DFT results

| Formula | Space group | Method | Averaged Ti self-IFC [N/m] | Averaged Ga self-IFC [N/m] |
|---|---|---|---|---|
| Ti5Ga3 | P63/mcm | DFT (r2SCAN) | 134 | 147 |